Q: What does r2SCAN give for lithium peroxide in P42/mnm, No. 136?
A: The ΔE(VB1–VB2) is 0.42 eV.